PBEsol gives Co2Rh2CuB2 (Cmmm) a ρ(300 K) for 8 nm × 8 nm wire of 25.6 micro-ohm cm.
PBEsol gives YAg2 (I4/mmm) a ρ(300 K) for 8 nm × 8 nm wire of 25.1 micro-ohm cm.
PBEsol gives ScVB4 (P6/mmm) a ρ(300 K) for 8 nm × 8 nm wire of 23.4 micro-ohm cm.
PBEsol gives NiPdZn2 (I4/mmm) a ρ(300 K) for 8 nm × 8 nm wire of 11.0 micro-ohm cm.
PBEsol predicts that Ca2Pt (Fm-3m) has a ρ(300 K) for 8 nm × 8 nm wire of 52.8 micro-ohm cm.
PBEsol predicts that PtAu (R-3m) has a ρ(300 K) for 8 nm × 8 nm wire of 11.2 micro-ohm cm.
PBEsol predicts that ZrGaAl2 (I4/mmm) has a ρ(300 K) for 8 nm × 8 nm wire of 30.9 micro-ohm cm.
PBEsol gives Ba3Rh4Ge4 (I-43m) a ρ(300 K) for 8 nm × 8 nm wire of 116.3 micro-ohm cm.
PBEsol gives MgB (P63/mmc) a ρ(300 K) for 8 nm × 8 nm wire of 19.1 micro-ohm cm.
PBEsol gives HfTiN (Cmmm) a ρ(300 K) for 8 nm × 8 nm wire of 20.7 micro-ohm cm.
PBEsol predicts that Sc2AlN (P6_3/mmc) has a ρ(300 K) for 8 nm × 8 nm wire of 28.3 micro-ohm cm.
PBEsol predicts that Hf2CBi (P63/mmc) has a ρ(300 K) for 8 nm × 8 nm wire of 20.4 micro-ohm cm.
PBEsol gives LaYIrI (P-3m1) a ρ(300 K) for 8 nm × 8 nm wire of 78.7 micro-ohm cm.
PBEsol gives BaPtGe3 (I4mm) a ρ(300 K) for 8 nm × 8 nm wire of 36.0 micro-ohm cm.
PBEsol gives Li2PtH2 (I4/mmm) a ρ(300 K) for 8 nm × 8 nm wire of 11.6 micro-ohm cm.
PBEsol gives RbCo2As2 (I4/mmm) a ρ(300 K) for 8 nm × 8 nm wire of 31.2 micro-ohm cm.
PBEsol gives LiSr2Pd2 (Immm) a ρ(300 K) for 8 nm × 8 nm wire of 17.4 micro-ohm cm.
PBEsol gives TaWB2 (Amm2) a ρ(300 K) for 8 nm × 8 nm wire of 19.6 micro-ohm cm.
PBEsol gives AlB2-type tantalum diboride (P6/mmm) a ρ(300 K) for 8 nm × 8 nm wire of 16.3 micro-ohm cm.
PBEsol gives Pd2AuIn (I4/mmm) a ρ(300 K) for 8 nm × 8 nm wire of 14.3 micro-ohm cm.
PBEsol predicts that CsCu2Si (R-3m) has a ρ(300 K) for 8 nm × 8 nm wire of 26.2 micro-ohm cm.
PBEsol predicts that CoPtP (P4/nmm) has a ρ(300 K) for 8 nm × 8 nm wire of 54.9 micro-ohm cm.
PBEsol gives Nb2N3 (P-4m2) a ρ(300 K) for 8 nm × 8 nm wire of 45.5 micro-ohm cm.
PBEsol gives BaGe2 (barium digermanide) (P-3m1) a ρ(300 K) for 8 nm × 8 nm wire of 94.4 micro-ohm cm.
PBEsol gives CsLa2Te3 (R3m) a ρ(300 K) for 8 nm × 8 nm wire of 76.1 micro-ohm cm.
PBEsol gives LuGaAl2 (P4/mmm) a ρ(300 K) for 8 nm × 8 nm wire of 22.6 micro-ohm cm.
PBEsol predicts that SrIr2Ge2 (I4/mmm) has a ρ(300 K) for 8 nm × 8 nm wire of 25.5 micro-ohm cm.
PBEsol predicts that cubic ReO3 (Pm-3m) has a ρ(300 K) for 8 nm × 8 nm wire of 11.7 micro-ohm cm.